DFT results

A Bi dopant on a Sb site (next to 4 In) in AlIn$_{4}$As$_{3}$Sb$_{2}$ (R3m, #160) (1 of 8 replaced) was studied in vdW-DF3-opt2, where its density of states within about 0.4 eV of the Fermi level equals 0.068 states/eV per atom.

Within r²SCAN, Ni$_{2}$FeB$_{2}$ (C2/m, #12) is found to have a density of states within about 0.4 eV of the Fermi level of 0.447 states/eV per atom, a spin polarisation near the Fermi level of -30.95 % and a largest spin moment on one atom of 2.228 μB.

FeMn$_{5}$Ge$_{3}$ (P6$_{3}$/mcm, #193) was studied in PBEsol, where its density of states within about 0.4 eV of the Fermi level equals 0.822 states/eV per atom, its spin polarisation near the Fermi level equals 2.07 % and its largest spin moment on one atom equals 2.288 μB.

TaLuN$_{2}$ (P6$_{3}$/mmc, #194) was studied in r²SCAN, where its density of states within about 0.4 eV of the Fermi level equals 0.023 states/eV per atom.

Within r²SCAN+SOC, Nb$_{10}$Ta$_{5}$ScC$_{8}$ (Pm, #6) (closely spaced dopants) is found to have a density of states within about 0.4 eV of the Fermi level of 0.419 states/eV per atom.

Within LDA, a neutral Si-on-Nb antisite in NbNiSi2 (P4/nmm) (32-atom cell) is found to have a density of states within about 0.4 eV of the Fermi level of 0.570 states/eV per atom and a largest spin moment on one atom of 0.001 μB.

Sn$_{3}$NbSe$_{7}$Te (P3m1, #156) was studied in rev-vdW-DF2, where its density of states within about 0.4 eV of the Fermi level equals 0.569 states/eV per atom.

A neutral missing S atom in AlInS$_{2}$ (I4/mcm, #140) (supercell size: 32 atoms) was studied in PBEsol, where its density of states within about 0.4 eV of the Fermi level equals 0.103 states/eV per atom.

Within HSE06, a neutral missing Ni atom (next to 6 Ir and 6 Ni) in Ni$_{5}$Ir$_{4}$ (I4/mmm, #139) (supercell size: 27 atoms) is found to have a density of states within about 0.4 eV of the Fermi level of 0.849 states/eV per atom.

A Ti dopant on a Ta site in GaMn$_{2}$Ta (P4/mmm, #123) (1 of 8 replaced) was studied in PBEsol, where its density of states within about 0.4 eV of the Fermi level equals 0.689 states/eV per atom, its spin polarisation near the Fermi level equals -57.62 %, its net spin moment of the cell equals 17.51 μB and its largest spin moment on one atom equals 1.354 μB.

Within PBEsol, a neutral Ag vacancy in MgLaAgSi2 (I-4m2) (25-atom cell) is found to have a density of states within about 0.4 eV of the Fermi level of 0.405 states/eV per atom.

AlB2-type yttrium diboride was studied in r²SCAN+SOC, where its density of states within about 0.4 eV of the Fermi level equals 0.296 states/eV per atom.

A neutral Pt antisite on the Pd site (site 7 of 7) in BiPd$_{14}$Pt (Amm2, #38) (supercell size: 32 atoms) was studied in HSE06, where its density of states within about 0.4 eV of the Fermi level equals 1.073 states/eV per atom.

Within r²SCAN, neutral interstitial N in MoNb$_{2}$ZrN$_{4}$ (P3m1, #156) (supercell size: 32 atoms) is found to have a density of states within about 0.4 eV of the Fermi level of 0.307 states/eV per atom.

Within AM05, trinickel silicide (Ni$_{3}$Si) (Pm$\bar{3}$m, #221) is found to have a density of states within about 0.4 eV of the Fermi level of 0.627 states/eV per atom.

Si$_{3}$GeSn$_{2}$ (P3m1, #156) ((0001) biaxial strain, ε = -1%) was studied in PBEsol, where its density of states within about 0.4 eV of the Fermi level equals 0.181 states/eV per atom, its energy relative to the unstrained cell equals 2.446 meV/atom and its mean in-plane stress, positive in tension equals -1.465 GPa.

Ti2MnFePt2Ga2 (P-4m2) was studied in PBEsol, where its density of states within about 0.4 eV of the Fermi level equals 0.437 states/eV per atom, its spin polarisation near the Fermi level equals 18.88 % and its largest spin moment on one atom equals 1.362 μB.

Within optB86b-vdW, MoV (Cmmm, #65) is found to have a density of states within about 0.4 eV of the Fermi level of 0.928 states/eV per atom.

Within PBEsol, a Sc dopant on an Y site (site 2 of 2) in BiY$_{3}$Te$_{2}$ (C2/m, #12) (1 of 15 replaced) is found to have a density of states within about 0.4 eV of the Fermi level of 0.472 states/eV per atom.

BaSrPt2Ni2 (Imm2) was studied in r²SCAN, where its density of states within about 0.4 eV of the Fermi level equals 0.605 states/eV per atom, its highest zone-centre vibration of the computed cell equals 176.1 cm⁻¹ and its energy of mixing from SrPtNi and BaPtNi in the Imma structure equals 14.84 meV/atom.

β-PbLi (Pm$\bar{3}$m, #221) was studied in LAK, where its density of states within about 0.4 eV of the Fermi level equals 0.325 states/eV per atom.

Within SG4, a Pb dopant on an Ag site (next to 12 Ag) in Cu$_{2}$Ag$_{3}$ (R$\bar{3}$m, #166) (1 of 21 replaced) is found to have a density of states within about 0.4 eV of the Fermi level of 0.294 states/eV per atom.

PdC2 (Pa-3) was studied in SCAN, where its density of states within about 0.4 eV of the Fermi level equals 0.311 states/eV per atom.

Ag$_{4}$CaBaGe$_{4}$ (P4/mmm, #123) (superlattice, 1/1 stacking) was studied in MGGAC, where its density of states within about 0.4 eV of the Fermi level equals 0.324 states/eV per atom.

Within LDA, AlCrV$_{2}$ (P4$_{2}$/mmc, #131) is found to have a density of states within about 0.4 eV of the Fermi level of 1.283 states/eV per atom.

hcp calcium metal was studied in SCAN, where its density of states within about 0.4 eV of the Fermi level equals 1.300 states/eV per atom.

Within optB88-vdW, Nb$_{3}$Ta$_{5}$Se$_{4}$ (I4mm, #107) is found to have a density of states within about 0.4 eV of the Fermi level of 0.566 states/eV per atom.

Ni$_{4}$CaSr$_{3}$C$_{4}$ (I$\bar{4}$2m, #121) was studied in PBEsol, where its density of states within about 0.4 eV of the Fermi level equals 0.462 states/eV per atom, its shear modulus (Hill average) equals 40.61 GPa, its Young's modulus (Hill average) equals 106.6 GPa, its highest zone-centre vibration of the computed cell equals 797.7 cm⁻¹, its energy of mixing from CaNiC and SrNiC in the P42/mmc structure equals 4.654 meV/atom and its Poisson's ratio (Hill average) equals 0.312.

Within r²SCAN, Pd substituting for Cu (site 1 of 2) in Ag3Cu4 (R3) (1 in 16) is found to have a density of states within about 0.4 eV of the Fermi level of 0.277 states/eV per atom.

Within PBEsol, a Sb dopant on a Ru site in orthorhombic ruthenium diboride (x_Sb = 25%) is found to have a density of states within about 0.4 eV of the Fermi level of 0.339 states/eV per atom.

Within r²SCAN, Pd$_{9}$Cr$_{2}$Sb (P4/mmm, #123) is found to have a density of states within about 0.4 eV of the Fermi level of 0.916 states/eV per atom, a spin polarisation near the Fermi level of 43.06 % and a largest spin moment on one atom of 3.461 μB.

lanthanum diiodide (LaI$_{2}$) (Cm, #8) was studied in optB88-vdW, where its density of states within about 0.4 eV of the Fermi level equals 0.842 states/eV per atom.